Computed values

Compound & Space group & Theory & Remark & Result \\
\hline
Li₂TaSbO₆ & R3, no. 146 & DFT (LDA) & - & unit cell volume (hexagonal axes, Z = 3) 304.6 Å³ \\
TiGe & Pnma & r²SCAN+rVV10 & - & unit cell volume 126.5 Å³; number of formula units Z 4 \\
ZnMn2F6 & C2/m & DFT (PBE) & - & volume of the unit cell 470.9 Å³; number of atoms in the cell 36 \\
NaAg3ZrSeS3 & R3m & hybrid DFT (HSE06) & - & cell volume V (hexagonal axes) 713.7 Å³; number of atoms in the cell 27 \\
InBNAs & P3m1, no. 156 & rev-vdW-DF2 & - & conventional cell volume (8 atoms) 119.3 Å³ \\
CuAgIn & Cc, no. 9 & PET-OMat-S (machine-learned potential) & - & conventional cell volume (12 atoms) 214.2 Å³ \\
Ti₂FeCu₉ & P4/mmm, no. 123 & DFT (r2SCAN) & doubtful & cell volume V (12 atoms) 151.9 Å³; volume per atom 12.66 Å³ \\
MnCoFe₂Pd₆Ni₆ & I4mm, no. 107 & PET-OMat-S (machine-learned potential) & - & unit cell volume (Z = 2) 412.4 Å³ \\
Ir₂CoAl₃ & P-3m1, no. 164 & DFT (PBEsol) & - & cell volume (6 atoms) 76.60 Å³ \\
LaMo₃N₅ & Cmcm, no. 63 & DFT (r2SCAN) & - & unit cell volume 412.2 Å³; number of formula units Z 4 \\
AlBP2 & P-4m2 & PET-OMat-S (machine-learned potential) & - & unit cell volume 64.17 Å³; number of formula units Z 1; volume per atom 16.04 Å³ \\
Sr₂MnPt₄Ga₃ & P-4m2, no. 115 & DFT (r2SCAN) & - & volume of the unit cell 196.4 Å³; number of atoms in the cell 10 \\
Zr2CoGe & P21/m & DFT (r2SCAN) & - & unit cell volume 142.2 Å³; number of atoms in the cell 8 \\
Sr16TaNb7O24N8 & Amm2 & DFT (r2SCAN) & - & cell volume V 1658 Å³; number of formula units Z 2 \\
beta-SrCN₂ & R-3m, no. 166 & hybrid DFT (HSE06) & - & cell volume V (hexagonal axes) 207.0 Å³; number of atoms in the cell 12 \\
OsO₃ & P2₁/c, no. 14 & r²SCAN+rVV10 & - & cell volume V (Z = 20) 908.8 Å³; volume per atom 11.36 Å³ \\
BaCo₂C₂ & I4/mmm, no. 139 & PET-OMat-S (machine-learned potential) & - & unit cell volume 136.9 Å³; number of atoms in the cell 10; volume per atom 13.69 Å³ \\
Ta5Ti3C4 & Cm & DFT (r2SCAN) & - & conventional cell volume 324.4 Å³; number of atoms in the cell 24 \\
RbCdSF & P6₃mc, no. 186 & r²SCAN+rVV10 & - & conventional cell volume (Z = 2) 198.4 Å³ \\
TaNbC₂ & P4/mmm, no. 123 & DFT (PBEsol) & - & volume of the conventional unit cell 43.93 Å³; number of formula units Z 1 \\
Au₂MnGeS₄ & I-42m, no. 121 & DFT (PBEsol) & - & unit-cell volume 334.8 Å³; number of atoms in the cell 16 \\
OsO2 & P42/mnm & DFT (LDA) & - & unit cell volume 61.80 Å³; number of atoms in the cell 6 \\
KMnHP3O10 & P-1 & r²SCAN+U & - & unit cell volume (32 atoms) 422.7 Å³; volume per atom 13.21 Å³ \\
Y₈Cu₄MnFe₃O₂₀ & Pm, no. 6 & r²SCAN+U & - & unit cell volume (36 atoms) 496.1 Å³ \\